Calculations on a film of Ru(0001) on GaAs(111)B with r²SCAN+rVV10 yield a d<sub>min</sub> (film–substrate) of 2.39 Å and an interface dipole of -0.0502 eV.
With r²SCAN+rVV10, we obtain for a film of Au(110) on InN(11-20) a d<sub>min</sub> (film–substrate) of 2.17 Å and an interface dipole of 0.285 eV.
With r²SCAN+rVV10, we obtain for a film of AuZn(100) on GeAsSe(001) a d<sub>min</sub> (film–substrate) of 2.44 Å and an interface dipole of -0.25 eV.
Calculations on a film of trigonal GeO<sub>2</sub>(10-11) on Te(10-10) with r²SCAN+rVV10 yield a d<sub>min</sub> (film–substrate) of 2.07 Å.
Calculations on P6422 TaSi2(0001) on Fm-3m CaO(100) with r²SCAN+rVV10 yield a d<sub>min</sub> (film–substrate) of 2.06 Å and an interface dipole of 2.93 eV.
With r²SCAN+rVV10, we obtain for a film of LaCd(100) on PbSe(100) a d<sub>min</sub> (film–substrate) of 2.86 Å.
Calculations on P63/mmc Be(0001) on Cccm SrGa2Te4(010) with r²SCAN+rVV10 yield a d<sub>min</sub> (film–substrate) of 2.70 Å and an interface dipole of 1.86 eV.
With r²SCAN+rVV10, we obtain for a film of Cr<sub>3</sub>C(010) on Lu<sub>2</sub>SiO<sub>5</sub>(20-1) a d<sub>min</sub> (film–substrate) of 1.82 Å and an interface dipole of 1.71 eV.
Calculations on R32 Ni3S2(10-11) on P42/m PdS(001) with r²SCAN+rVV10 yield a d<sub>min</sub> (film–substrate) of 2.26 Å and an interface dipole of -0.66 eV.
With r²SCAN+rVV10, we obtain for a film of Sb(0001) on LiNbO<sub>2</sub>(0001) a d<sub>min</sub> (film–substrate) of 2.72 Å and an interface dipole of 2.86 eV.
With r²SCAN+rVV10, we obtain for a film of Zr<sub>5</sub>Te<sub>4</sub>(100) on ZnTe(110) a d<sub>min</sub> (film–substrate) of 2.91 Å and an interface dipole of -0.699 eV.
With r²SCAN+rVV10, we obtain for a film of Ti(10-10) on monoclinic ZrO<sub>2</sub>(110) a d<sub>min</sub> (film–substrate) of 2.06 Å and an interface dipole of 0.88 eV.
Calculations on a film of Cr<sub>5</sub>B<sub>3</sub>(001) on LiBr(100) with r²SCAN+rVV10 yield a d<sub>min</sub> (film–substrate) of 2.69 Å and an interface dipole of 1.77 eV.
Calculations on P63/mmc Ru(10-10) on P63mc MgTe(10-10) with r²SCAN+rVV10 yield a d<sub>min</sub> (film–substrate) of 2.61 Å and an interface dipole of -0.0583 eV.
With r²SCAN+rVV10, we obtain for a film of Cr(110) on Mg<sub>2</sub>Si(110) a d<sub>min</sub> (film–substrate) of 2.45 Å and an interface dipole of 1.30 eV.
Calculations on a film of ScS(100) on SrO<sub>2</sub>(001) with r²SCAN+rVV10 yield a d<sub>min</sub> (film–substrate) of 2.00 Å and an interface dipole of 0.52 eV.
With r²SCAN+rVV10, we obtain for a film of TbAs(100) on monoclinic HfO<sub>2</sub>(111) a d<sub>min</sub> (film–substrate) of 2.24 Å and an interface dipole of 0.03 eV.
With r²SCAN+rVV10, we obtain for I41/amd YSi2(001) on C2/m Gd3BiO3(100) a d<sub>min</sub> (film–substrate) of 2.21 Å and an interface dipole of 1.66 eV.
Calculations on a film of PtSe<sub>2</sub>(0001) on Sb<sub>2</sub>Te<sub>2</sub>Se(0001) with r²SCAN+rVV10 yield a d<sub>min</sub> (film–substrate) of 3.48 Å and an interface dipole of 0.26 eV.
With r²SCAN+rVV10, we obtain for a film of Au(100) on MgB<sub>7</sub>(010), lattice match 4 a d<sub>min</sub> (film–substrate) of 2.16 Å and an interface dipole of 1.43 eV.
With r²SCAN+rVV10, we obtain for a film of Au(100) on AgAuF<sub>4</sub>(101) a d<sub>min</sub> (film–substrate) of 2.18 Å and an interface dipole of -2.07 eV.
Calculations on a film of MoSi<sub>2</sub>(101) on tetragonal PbTiO<sub>3</sub>(100) with r²SCAN+rVV10 yield a d<sub>min</sub> (film–substrate) of 1.71 Å and an interface dipole of 1.38 eV.
With r²SCAN+rVV10, we obtain for a film of NdTe(100) on AlAs(100) a d<sub>min</sub> (film–substrate) of 2.90 Å and an interface dipole of -1.11 eV.
Calculations on P63/mmc Ti2AlN(0001) on Fd-3m Si(111) with r²SCAN+rVV10 yield a d<sub>min</sub> (film–substrate) of 2.47 Å.
Calculations on a film of TiAl(101) on SnO<sub>2</sub>(101) with r²SCAN+rVV10 yield a d<sub>min</sub> (film–substrate) of 1.79 Å and an interface dipole of -0.98 eV.
With r²SCAN+rVV10, we obtain for a film of IrO<sub>2</sub>(110) on orthorhombic perovskite BaTiO<sub>3</sub>(100) a d<sub>min</sub> (film–substrate) of 1.91 Å and an interface dipole of 0.65 eV.
With r²SCAN+rVV10, we obtain for a film of HfN(100) on NbAs(001) a d<sub>min</sub> (film–substrate) of 2.70 Å.
Calculations on a film of MnBi(10-11) on BeO(11-20) with r²SCAN+rVV10 yield a d<sub>min</sub> (film–substrate) of 2.08 Å and an interface dipole of 0.52 eV.
Calculations on a film of 6H SiC(10-10) on Ba<sub>2</sub>SnO<sub>4</sub>(001) with r²SCAN+rVV10 yield a d<sub>min</sub> (film–substrate) of 1.61 Å.
Calculations on a film of Hf(10-11) on BiNbO<sub>4</sub>(010) with r²SCAN+rVV10 yield a d<sub>min</sub> (film–substrate) of 1.99 Å and an interface dipole of 1.72 eV.
With r²SCAN+rVV10, we obtain for P4/mbm Ta3B2(100) on F-43m ZnTe(110) a d<sub>min</sub> (film–substrate) of 2.08 Å and an interface dipole of 0.17 eV.
With r²SCAN+rVV10, we obtain for R-3m Sb(0001) on I-42m Cu2CdSiTe4(110) a d<sub>min</sub> (film–substrate) of 2.55 Å and an interface dipole of -0.30 eV.